Computed values

* Rb2Te2 (space group Cmmm): HSE calculated band-gap energy 0.71 eV
* H4 Mo1 V1 (space group P4/mmm, tetragonal), non-spin-polarized: r²SCAN ΔH_f -0.08 eV atom⁻¹
* Rh1 Sb1 Th1 (space group F-43m, cubic): HSE06+D3 ΔH_f -1.34 eV atom⁻¹
* B1 Hf2 N1 (space group Cmcm, orthorhombic): GGA-PBE calculated density 12.74 g cm⁻³, E_hull (compound itself excluded from the hull) 49 meV atom⁻¹, cohesive energy E_c 7.30 eV atom⁻¹, electronic density of states at the Fermi level N(E_F) 0.27 per eV per atom
* InGaTe2 (space group R3m): r²SCAN calculated density 5.28 g cm⁻³, E_hull (compound itself excluded from the hull) 28 meV atom⁻¹, cohesive energy E_c 2.88 eV atom⁻¹
* Nb1 Pb1 S2(0001) surface (space group P-3m1, trigonal): r²SCAN vacuum work function 6.16 eV
* B1 Gd1 Pd3 (space group Pm-3m, cubic): r²SCAN calculated density 10.11 g cm⁻³, E_hull (compound itself excluded from the hull) 153 meV atom⁻¹, cohesive energy E_c 5.09 eV atom⁻¹, electronic density of states at the Fermi level N(E_F) 0.57 per eV per atom
* ordered CsI0.25Br0.75 (space group Im-3m, cubic): HSE calculated band-gap energy 5.33 eV